DFT results

1. ZrIrSb (space group F-43m): r2SCAN with spin–orbit coupling SO split-off energy 0.63 eV, valence-band spin splitting 0.00 meV, spin splitting Δ_CB 0.00 meV
2. KAu₃TiSe₄ (space group P4̄3m, #215): r2SCAN with spin–orbit coupling SO split-off energy 0.10 eV, valence-band spin splitting 0.00 meV, spin splitting Δ_CB 0.00 meV
3. KAg₃Mg₄F₁₂ (space group Im3̄, #204): r2SCAN with spin–orbit coupling SO split-off energy 0.038 eV, valence-band spin splitting 0.00 meV, valence-band spin-splitting coefficient α 0.00 eV Å, spin splitting Δ_CB 0.00 meV, conduction-band spin-splitting coefficient α 0.00 eV Å
4. Fr₂USe₄ (space group I4/mmm, #139): r2SCAN with spin–orbit coupling SO split-off energy 0.17 eV, valence-band spin splitting 0.00 meV, valence-band spin-splitting coefficient α 0.00 eV Å, spin splitting Δ_CB 0.00 meV, conduction-band spin-splitting coefficient α 0.00 eV Å